Calculated properties

According to r²SCAN, the (010) Sr2GeO4 surface in #14 (a half-occupied layer of Sr termination above O) has an empty surface states below conduction bottom of 0.74 eV and a tensile surface stress averaged over directions of 0.5 N/m.
At the r2SCAN+rVV10 level, the (001) YAsTe surface in #62 (Y termination above Te) shows an empty surface states below conduction bottom of 0.17 eV and a tensile surface stress averaged over directions of 0.2 N/m.
At the r2SCAN+U level, the (0001) triple perovskite Nb2CoBa3O9 surface (a half-occupied layer of Co termination above BaO3) shows an empty surface states below conduction bottom of 0.27 eV and a tensile surface stress averaged over directions of -1.3 N/m.
At the r²SCAN level, the (100) surface of LiCaSb in Pnma (ending in Ca over Li) shows an empty surface states below conduction bottom of 0.24 eV and a tensile surface stress averaged over directions of 0.0 N/m.
At the r²SCAN level, the (101) TiBa3O5 surface in #140 (a half-occupied layer of O termination above O and Ba) shows an empty surface states below conduction bottom of 0.10 eV and a tensile surface stress averaged over directions of 0.2 N/m.
At the r2SCAN+U level, the (10-2) Cs2Mn(SO4)2·6H2O surface in #14 (H termination above H and H) shows an empty surface states below conduction bottom of 0.12 eV and a tensile surface stress averaged over directions of 0.3 N/m.
According to r2SCAN+U, the (11-20) MnCaSr3O6 surface in #167 (2 Sr termination above 2 O) has an empty surface states below conduction bottom of 0.22 eV and a tensile surface stress averaged over directions of 0.9 N/m.
At the r2SCAN+U level, the (11-1) surface of α-NiMoO4 in C2/m (ending in 2 O over O) shows an empty surface states below conduction bottom of 0.55 eV and a tensile surface stress averaged over directions of 0.8 N/m.
At the r2SCAN+U level, the (110) surface of Li2MnSiO4 in Pmn21 (ending in Mn over O) shows an empty surface states below conduction bottom of 0.65 eV and a tensile surface stress averaged over directions of -0.2 N/m.
At the r²SCAN level, the (100) PdF2 surface in #205 (F termination above Pd) shows an empty surface states below conduction bottom of 0.88 eV and a tensile surface stress averaged over directions of 1.7 N/m.